Computed values

| compound | symmetry | case | method | Seebeck coefficient with 10¹⁹ electrons per cm³ at 900 K from the bands alone [μV/K] | conductivity mass with 10¹⁹ electrons per cm³ at 900 K [mₑ] | complexity factor with 10¹⁹ electrons per cm³ at 900 K | peak power factor with electrons at 900 K for 10 fs [μW/(cm K²)] | peak power factor with electrons at 900 K for 10 fs along the best axis [μW/(cm K²)] | ratio of the best axis's peak power factor with electrons at 900 K to the worst axis's at that doping |
|---|---|---|---|---|---|---|---|---|---|
| Cu6NbTaTe8 | F-43m, #216 | temperature: 900, bands: hse06, doping: 19 | Boltzmann transport at a constant relaxation time (r²SCAN's bands fitted to HSE06's, with spin-orbit coupling) | -520 | 1.80 | 1.1 | 23.7 | 23.7 | 1.0 |